First-principles data

Al2Cu2Te3S in C2, #5, temperature: 300, mass of: Te, mass: 79.0; Boltzmann equation in r2SCAN, with Te's mass set to 79; relative coherence contribution to the lattice thermal conductivity at 300 K (BTE, r2SCAN, one element's mass changed): 1.26 %; 4-phonon to total scattering rate ratio τ_4ph⁻¹/τ_tot⁻¹ for heat-carrying modes with one element's mass rescaled (phonon BTE, r2SCAN, 300 K): 10.3 %; κ-weighted median phonon MFP at 300 K with mass substitution on one element (Boltzmann transport, r2SCAN meta-GGA): 137.6 nm; BTE-calculated LTC along the a axis at 300 K using r2SCAN with one element assigned a different mass: 6.45 W/m·K; b-axis lattice thermal conductivity at 300 K (BTE, r2SCAN) with the atomic mass of one element changed: 5.29 W/m·K; κph ∥ c (300 K, phonon BTE, DFT-r2SCAN, modified mass for one element): 5.91 W/m·K
ZnCu2SiSe2S2 in C2, #5, temperature: 300, mass of: S, mass: 79.0; Boltzmann equation in r2SCAN, with S's mass set to 79; relative coherence contribution to the lattice thermal conductivity at 300 K (BTE, r2SCAN, one element's mass changed): 2.34 %; 4-phonon to total scattering rate ratio τ_4ph⁻¹/τ_tot⁻¹ for heat-carrying modes with one element's mass rescaled (phonon BTE, r2SCAN, 300 K): 11.9 %; κ-weighted median phonon MFP at 300 K with mass substitution on one element (Boltzmann transport, r2SCAN meta-GGA): 140.1 nm; BTE-calculated LTC along the a axis at 300 K using r2SCAN with one element assigned a different mass: 5.50 W/m·K; b-axis lattice thermal conductivity at 300 K (BTE, r2SCAN) with the atomic mass of one element changed: 5.51 W/m·K; κph ∥ c (300 K, phonon BTE, DFT-r2SCAN, modified mass for one element): 5.55 W/m·K